DFT results

At the r2SCAN+D3(BJ)-ATM level, CsKRb2Mg4P4 (space group I4mm) shows a calculated band gap of 2.15 eV. According to HSE06, La$_2$OTe$_2$ (space group Ibam) has a calculated band gap of 0.88 eV.